Simulation summary

monoclinic Ti₈ZnSb₂ [C2/m, monoclinic]
functional: DFT (r2SCAN)
electrons per atom (filled shells, Ti 3d): 3.0
band centre from the Fermi level (filled shells, Ti 3d): -1.26 eV
electrons per atom (filled shells, Zn 3d): 9.9
band centre from the Fermi level (filled shells, Zn 3d): -6.89 eV
electrons per atom (filled shells, Sb 5s): 1.6
band centre from the Fermi level (filled shells, Sb 5s): -10.36 eV

tetragonal MnAlSi [I4mm, tetragonal], Si-site vacancy (V_Si)
functional: r²SCAN with HSE06 band edges
remark: further charges may be stable
transition level above valence band (-3/-4): 1.29 eV
transition level below conduction band (-3/-4): 0.75 eV